Simulation summary

compound  space group  system  functional  median free path (heat carriers) [nm]  median speed (heat carriers) [km/s]  median lifetime (heat carriers) [ps]
orthorhombic Pr2SiO4Te  -  evaluated at temperature T = 600 K  DFT-r2SCAN  7.9  2.1  3.5
Ba3In2MoO9  Immm  evaluated at temperature T = 300 K  DFT-r2SCAN  9.0  2.6  3.5
EuAl2Se4  Cccm  at 300 K  r2SCAN+rVV10  17  1.9  9.1
GST124 (GeSb2Te4)  R3m  evaluated at temperature T = 300 K  r2SCAN+rVV10  11  1.3  8.1
gold(III) oxide (Au2O3)  Fdd2  evaluated at temperature T = 300 K  DFT-r2SCAN  130  2.1  61
MgCoTeO6  P-31c  evaluated at temperature T = 600 K  r2SCAN+U  13  3.5  3.2
C15 TaCo2  Fd-3m  evaluated at temperature T = 300 K  DFT-r2SCAN  16  2.2  9.1
CdGaPS  R3m  evaluated at temperature T = 600 K  DFT-r2SCAN  52  2.4  23
Al2CO  P-4m2  at 300 K  DFT-r2SCAN  38  5.4  6.3
Zr2FePdSb2  I-42d  evaluated at temperature T = 300 K  DFT-r2SCAN  51  2.7  17
MgBeSn2As4  I-4  evaluated at temperature T = 300 K  r2SCAN+rVV10  220  2.2  80
SnGeSi2  I-42d  at 600 K  DFT-r2SCAN  270  2.8  97